When N-site Si in Al2(CN2)3 in R-3c, #167 is calculated with r2SCAN with HSE06 band edges (remark: further charges may be stable), the emission bandwidth at 300 K for hole capture by a center of charge -1 is 0.63 eV. We ran r2SCAN with HSE06 band edges on Ga-site Mg in Ga5As3S3 in Pmm2, #25 (2g site at (0, 0.35, 0.03)) (remark: further charges may be stable) and found that its emission FWHM at 300 K for electron capture in charge state 0 is 0.43 eV. We ran r2SCAN with HSE06 band edges on interstitial O in Ca4Nb2O9 in P21/c (remark: further charges may be stable) and found that its emission bandwidth at 300 K for hole capture by a center of charge -2 is 0.67 eV. We ran r2SCAN with HSE06 band edges on a vacancy on the O sublattice in SrBiO2Br in Cmcm, #63 (remark: further charges may be stable) and found that its emission FWHM at 300 K for electron capture in charge state +2 is 0.60 eV. We ran HSE06 on a Zn antisite on the S site in 4H-zinc sulfide (crystallographic site 2a located at 0, 0, 0.19) (remark: further charges may be stable) and found that its emission bandwidth at 300 K for hole capture by a center of charge +1 is 0.45 eV. When N vacancy in ScWN3 in P21/m (site 2e at 0.78 0.25 0.76) is calculated with r2SCAN with HSE06 band edges (remark: further charges may be stable), the emission bandwidth at 300 K for hole capture by a center of charge +2 is 0.50 eV. We ran r2SCAN with HSE06 band edges on a vacancy on the O sublattice in bridgmanite (magnesium metasilicate) (crystallographic site 8d, x/a = 0.2, y/b = 0.55, z/c = 0.7) and found that its emission bandwidth at 300 K for hole capture by a center of charge +1 is 0.91 eV. We ran r2SCAN with HSE06 band edges on O-site N in BiSc(BO3)2 in R-3, #148 and found that its emission FWHM at 300 K for electron capture in charge state 0 is 0.74 eV. We ran r2SCAN with HSE06 band edges on a vacancy on the O sublattice in Lu4Zr3O12 (lutetium zirconium oxide) in P1, #1 (crystallographic site 1a located at 0.57, 0.12, 0.46) (remark: further charges may be stable) and found that its emission bandwidth at 300 K for hole capture by a center of charge +1 is 0.69 eV. We ran r2SCAN with HSE06 band edges on a Si antisite on the Se site in Mg2SiSe4 in Pnma, #62 (crystallographic site 8d, x/a = 0.17, y/b = 0.52, z/c = 0.25) (remark: further charges may be stable) and found that its emission FWHM at 300 K for electron capture in charge state +1 is 0.43 eV. When Sr-site Sm in BaSr2F6 (barium strontium fluoride) in I4/mmm, #139 is calculated with r2SCAN with HSE06 band edges, the emission bandwidth at 300 K for hole capture by a center of charge 0 is 0.70 eV. When Zn-site Ni in CsTmZnSe3 (cesium thulium zinc selenide) in Cmcm, #63 is calculated with r2SCAN+rVV10 with HSE06 band edges, the emission FWHM at 300 K for electron capture in charge state 0 is 0.35 eV. When a vacancy on the Bi sublattice in Ba2MgBi2 intermetallic in Cmc2_1, #36 (crystallographic site 4a located at 0, 0.44, 0.79) is calculated with r2SCAN+rVV10 with HSE06 band edges, the emission FWHM at 300 K for electron capture in charge state +2 is 0.24 eV. When N-site C in Li6NBr3 in Ibca, #73 (crystallographic site 8a located at 0, 0, 0) is calculated with r2SCAN with HSE06 band edges, the emission bandwidth at 300 K for hole capture by a center of charge -1 is 0.51 eV. We ran r2SCAN with HSE06 band edges on O-site N in lutetium pyrosilicate in C2/m, #12 (2c lattice site at (0, 0, 0.5) in reduced coordinates) and found that its emission FWHM at 300 K for electron capture in charge state 0 is 0.80 eV. When a vacancy on the O sublattice in CaNb2O4 (calcium niobium oxide) in Pbcm, #57 (4d position, fractional coordinates 0.49, 0.64, 0.25) is calculated with HSE06, the emission bandwidth at 300 K for hole capture by a center of charge -1 is 0.33 eV. When Se-site F in Mg2P2Se6 in R-3, #148 is calculated with r2SCAN+rVV10 with HSE06 band edges, the emission FWHM at 300 K for electron capture in charge state 0 is 0.45 eV. We ran r2SCAN with HSE06 band edges on Sb on Sn's site in SnB4O7 in Pmn21 (remark: further charges may be stable) and found that its emission bandwidth at 300 K for hole capture by a center of charge 0 is 0.74 eV. We ran r2SCAN+rVV10 with HSE06 band edges on a vacancy on the B sublattice in boron thiophosphate in I222, #23 and found that its emission FWHM at 300 K for electron capture in charge state 0 is 0.65 eV. When Ba vacancy in Ba2LaSbO6 in R-3 is calculated with r2SCAN with HSE06 band edges (remark: further charges may be stable), the emission FWHM at 300 K for electron capture in charge state -1 is 0.74 eV. When Si on B's site in CaAlO(BO3) in Ccc2 is calculated with r2SCAN with HSE06 band edges (remark: further charges may be stable), the emission bandwidth at 300 K for hole capture by a center of charge -1 is 0.79 eV. We ran r2SCAN with HSE06 band edges on O vacancy in TiO(SO4) in Pnma (site 4a at 0 0 0) (remark: further charges may be stable; The perfect crystal gains by a distortion that a defect or a carrier set off in another calculation, so it is probably unstable at 0 K, and these numbers are for the undistorted form) and found that its emission bandwidth at 300 K for hole capture by a center of charge +1 is 0.82 eV. We ran r2SCAN+rVV10 with HSE06 band edges on Ga-site vanadium in Ga7AlSb8 (gallium aluminum antimonide) in F-43m, #216 (24g site at (0.0, 0.25, 0.25)) (remark: further charges may be stable) and found that its emission bandwidth at 300 K for hole capture by a center of charge -1 is 0.19 eV. When a vacancy on the O sublattice in Mg2Pt3O8 (magnesium platinum oxide) in C2/m, #12 (Wyckoff 4i, at 0.1 0 0.36 in direct coordinates) is calculated with r2SCAN with HSE06 band edges (remark: further charges may be stable), the emission bandwidth at 300 K for hole capture by a center of charge -1 is 0.40 eV. When a H interstitial defect in alpha-alumina in R-3c, #167 is calculated with r2SCAN with HSE06 band edges, the emission bandwidth at 300 K for hole capture by a center of charge -1 is 0.99 eV. We ran r2SCAN with HSE06 band edges on a Ca antisite on the Zr site in Ca2Zr3O8 (calcium zirconium oxide) in C2/m, #12 (crystallographic site 2a located at 0, 0, 0) (remark: further charges may be stable) and found that its emission FWHM at 300 K for electron capture in charge state -1 is 0.69 eV. We ran r2SCAN with HSE06 band edges on a vacancy on the Ca sublattice in heidornite (Na2Ca3B5O8(SO4)2(OH)2Cl) (4e (0, 0.39, 0.25)) and found that its emission FWHM at 300 K for electron capture in charge state -1 is 1.05 eV. When Bi-site Sn in high-temperature monoclinic bismuth phosphate is calculated with r2SCAN with HSE06 band edges (remark: further charges may be stable), the emission FWHM at 300 K for electron capture in charge state 0 is 0.74 eV. When interstitial P in Ga3AlP4 (gallium aluminum phosphide) in I-42m, #121 is calculated with r2SCAN with HSE06 band edges, the emission FWHM at 300 K for electron capture in charge state +1 is 0.45 eV. We ran r2SCAN with HSE06 band edges on Ge-site Al in Na2Ga2GeO6 in C2/m, #12 (remark: further charges may be stable) and found that its emission FWHM at 300 K for electron capture in charge state 0 is 0.75 eV. We ran r2SCAN with HSE06 band edges on Te-site Co in Bi3(TeO6)(BO3) in P6_3, #173 (remark: further charges may be stable) and found that its emission bandwidth at 300 K for hole capture by a center of charge -3 is 0.48 eV. When a vacancy on the Ag sublattice in CaAg2O4 (calcium silver oxide) in I4_1/a, #88 is calculated with r2SCAN with HSE06 band edges, the emission FWHM at 300 K for electron capture in charge state +2 is 0.44 eV.